r2SCAN+U predicts that Ni2FeTaO6 (R3) has a calculated E_gap of 2.6 eV. r2SCAN with HSE06 band edges gives a lead dopant on a thallium site in Al1 O4 Si1 Tl1 (Pnma) (in the growth that favours it most) (remark: further charges may be stable) a defect formation energy at mid-gap of -0.39 eV. HSE gives Y5Sb4As (I4/mmm) a calculated band gap in the presence of spin-orbit coupling of 0.00 eV. r2SCAN+rVV10 predicts that C₇H₄O₂SZn (C2/c) has a ΔEf of -0.3 eV atom⁻¹.